First-principles data

At the BEEF-vdW level, CoPdB2 (space group P21/c) (+2% uniaxial strain along [010], other dimensions held) shows a N(E) within ~0.4 eV of E_F of 0.487 states/eV per atom.